Computed values

formula  symmetry  case  method  remark  work function [eV]
NdCu2Ge2  I4/mmm, tetragonal  (103) face  r²SCAN  -  4.02
Ir4Co5  -  (110) film, about 11 Å thick ({100} on the underlying cubic axes), with Rh for the outermost Co  r²SCAN  doubtful  5.27
Mg2Pd4AlSn  R-3m, rhombohedral  (01-18) face  r²SCAN  -  4.33
Y6C2PSe3  C2/m  (001) surface, ending in P over Y  r²SCAN  -  5.57